First-principles data

When Sc$_{4}$Rh$_{7}$Al$_{6}$ [Im$\bar{3}$m] is calculated with r2SCAN meta-GGA, the volume of the unit cell is 541.3 Å³ and the number of formula units Z is 2. We ran SevenNet-l3i5+D3(BJ) (machine-learned potential) on Al$_{2}$ScInN$_{4}$ [P2/m] and found that its volume of the unit cell is 80.36 Å³, its number of formula units Z is 1 and its volume per atom is 10.04 Å³. We ran PET-MAD-S 1.6 (machine-learned potential) on TiCoSi [Pnma] and found that its unit-cell volume is 153.5 Å³, its number of formula units Z is 4 and its volume per atom is 12.79 Å³. When YScAgIn [F$\bar{4}$3m] is calculated with DFT (PBEsol), the unit-cell volume is 361.8 Å³, the number of formula units Z is 4 and the volume per atom is 22.61 Å³. When TaWTe$_{8}$ [P422] is calculated with DFT (PBE), the conventional cell volume is 303.4 Å³ and the number of atoms in the cell is 10. When CdZn$_{3}$Sn$_{4}$N$_{8}$ [C2] is calculated with r²SCAN+rVV10, the conventional cell volume is 442.9 Å³, the number of formula units Z is 2 and the volume per atom is 13.84 Å³. We ran MACE-MPA-0 (machine-learned potential) on KLaZr$_{2}$O$_{6}$ [Amm2] and found that its conventional cell volume (20 atoms) is 294.8 Å³. We ran PET-OMAD-S (machine-learned potential) on Hf5NbIn2 [I4/mmm] and found that its unit-cell volume (Z = 2) is 337.2 Å³.